DFT results

Q: What does HSE06 give for Sr2BiHfO6 (P21/c)?
A: The largest sphere-integrated Bi moment magnitude is 0.14 μ_B and the largest sphere-integrated O moment magnitude is 0.13 μ_B.